Simulation summary

| crystal | symmetry | system | functional | remark | result |
|---|---|---|---|---|---|
| AgMg3Cl8 | C2/m | - | r2SCAN+rVV10 | - | number of electrons in occupied 4d states per Ag atom 9.5; mean energy of the filled silver 4d states measured from the valence band edge -3.30 eV; number of electrons in occupied 3p states per Cl atom 5.7; mean energy of the filled chlorine 3p states measured from the valence band edge -2.44 eV |
| RbBe2NpCl8 | R-3 | - | r2SCAN+rVV10 | - | saturation magnetisation μ_0M_s 0.16 T |
| cubic SrTiO3 | Pm-3m | Ru on Sr's site | r2SCAN with HSE06 band edges | further charges may be stable; The perfect crystal gains by a distortion that a defect or a carrier set off in the larger supercell, so it is probably unstable at 0 K, and these numbers are for the undistorted form | E_ZPL (hole capture, initial charge +1) 1.77 eV; Franck–Condon shift for hole capture at charge +1 0.81 eV; mean energy of the phonons coupled to hole capture by a centre of charge +1 62 meV; classical barrier for nonradiative hole capture in charge state +1 0.28 eV; luminescence peak if a centre of charge +1 captures a hole radiatively 0.96 eV; emission FWHM at 300 K for hole capture in charge state +1 0.58 eV |
| La8CoAu2 | C2/m | - | r2SCAN | - | number of electrons in occupied 5d states per Au atom 9.5; centre of gravity of the occupied Au 5d states with respect to the Fermi energy -5.11 eV |
| Ta2Ni3S8 | Pbam | S 2p3/2 core level | HSE06 | - | core-level binding energy referenced to the VBM 160.57 eV |
| Y3Ge4 | Cmcm | - | r2SCAN | - | G 53.5 GPa; elastic modulus 131 GPa; ν 0.23; density 5.97 g/cm3; hydrostatic bulk modulus 80.0 GPa; universal anisotropy 0.11 |
| AuMo6Te6 | C2 | - | r2SCAN+rVV10 | - | formation energy from the elements -0.21 eV per atom |
| SrPtAgGe2 | F222 | - | HSE06 | - | near-Fermi-level density of states (DOS, window half-width ≈ 0.4 eV) 0.374 states/eV per atom; highest phonon frequency at q = 0 for the cell used in the calculation 200.6 1/cm |
| AuTi5N4 | R-3m | - | r2SCAN | - | reflectivity at 450 nm 49 %; reflectivity at 550 nm 58 %; reflectivity at 633 nm 68 %; reflectivity at 650 nm 70 % |
| Ba16GdSc15O40 | Pm | - | r2SCAN | - | cell volume per atom 16.0 Å³/atom |
| Ba2PdAs2 | C2/m | - | r2SCAN+rVV10 | - | average volume of barium atoms by Bader partitioning 27.7 Å3; average volume of palladium atoms by Bader partitioning 24.2 Å3; average volume of arsenic atoms by Bader partitioning 31.6 Å3 |
| LaNiN | P42/mmc | - | MACE-MPA-0 (machine-learned potential) | - | formation energy from the elements -0.89 eV per atom |
| K2BiPuO6 | Fm-3m | - | HSE06 | - | calculated minimum direct band gap 2.13 eV |
| Li2MgSnS4 | I-4 | - | HSE06 | - | calculated direct gap Eg,dir 3.712 eV; hole effective mass (harmonic mean over directions) 0.804 m₀ |
| ScCo6Sn6 | P6/mmm | - | r2SCAN | - | logarithmic derivative of the magnetic moment with respect to volume 1.31; hydrostatic bulk modulus 121 GPa |
| CaZnIn | Pnma | - | r2SCAN | - | near-Fermi-level density of states (DOS, window half-width ≈ 0.4 eV) 0.383 states/eV per atom |
| NpHBr5 | C2/c | - | r2SCAN+rVV10 | - | CBM effective mass 9.40 m₀ |
| ZrAuZn | P-6m2 | - | r2SCAN | - | interband contribution to ε2 at 0.5 eV 55; interband contribution to ε2 at 0.75 eV 42; interband contribution to ε2 at 1 eV 26; interband contribution to ε2 at 1.25 eV 25; interband contribution to ε2 at 1.5 eV 21; interband contribution to ε2 at 2 eV 21 |
| TiNb6Mn2 | C2/m | - | r2SCAN | - | partial DOS of Ti 3d states at EF per eV and Ti atom 1.20; partial DOS of Nb 4d states at EF per eV and Nb atom 0.81; partial DOS of Mn 3d states at EF per eV and Mn atom 0.77 |
| Amm2 BaTiO3(010) on P-3m1 BaMg2As2(0001) | - | - | r2SCAN+rVV10 with HSE06 band edges | - | Ev(BaTiO3) - Ev(BaMg2As2) -3.29 eV; Ec(BaTiO3) - Ec(BaMg2As2) -1.35 eV |
| ZrCuGeAs | P4/nmm | - | r2SCAN | - | CIELAB lightness 80; a* (CIELAB colour) 1; b* coordinate in CIELAB colour space 4; chroma (C*ab) 4 |
| Y4RhSe3 | Cmmm | - | r2SCAN | - | energy above the convex hull 33 meV/atom; cohesive energy Ec 5.41 eV per atom; density 5.94 g/cm3 |
| V2W3Mo2 | C2/m | - | r2SCAN | - | ratio of absorption cross-section to particle volume for a small sphere suspended in water at wavelengths of 400 to 700 nm 10 μm²/μm³; ratio of absorption cross-section to particle volume for a small sphere suspended in water at wavelengths of 700 to 1350 nm 4.0 μm²/μm³ |
| Tl3Mn2Cl2F5 | I4/mmm | - | r2SCAN+U+rVV10 | - | mh* (ab plane) 0.56 m₀ |
| Na2MgNiF6 | P21/c | - | r2SCAN+U | - | cell volume per atom 11.2 Å³/atom |
| KYCoBr6 | C2 | - | HSE06 | - | calculated minimum direct band gap 4.05 eV |
| Y2NiIrB2N2 | P-4m2 | - | r2SCAN | - | Re(ε) at 633 nm -0.36; imaginary dielectric function ε2(633 nm) 9.1 |
| Y4Pt3Si | Pmm2 | - | r2SCAN | - | net magnetization 0.00 μB per atom |
| Pb4Sn2Ta2O13 | Imm2 | - | r2SCAN | - | calculated bandgap 1.88 eV |
| Sr3LaMg8 | R3m | - | r2SCAN | - | width of the hyperbolic frequency range 0.00 eV; absorptive part ε2 of the interband dielectric function averaged from 800 to 2500 nm 47 |
| Mg3Nb6O11 | P-3m1 | - | r2SCAN | - | electron polaron coupling constant α 1.10; e⁻ polaron binding energy 84 meV; m*_pol (electron) 1.5 m₀; hole Fröhlich coupling constant 1.38; binding energy E_pol of a hole polaron 106 meV; effective mass of the hole polaron 2.5 m₀ |
| Mg2ScCu | P4mm | - | PBEsol | - | formation energy from the elements -0.11 eV per atom |